| Formula | System | Functional | Energy of defect formation with the Fermi level at the gap centre [eV] |
|---|---|---|---|
| alpha-ZnP2O6 | Dy incorporated on the Zn sublattice, growth conditions most conducive to defect formation | r²SCAN with HSE06 band edges | 0.97 |
| orthorhombic AgInS2 | Mg incorporated on the In sublattice, growth conditions most conducive to defect formation | r²SCAN with HSE06 band edges | 0.45 |